Calculated properties

HfTaFe2 (Fm-3m, #225); DFT-r2SCAN; mean Bader basin volume (Hf) 13.1 Å³; mean Bader basin volume (Ta) 15.9 Å³; mean Bader basin volume (Fe) 15.3 Å³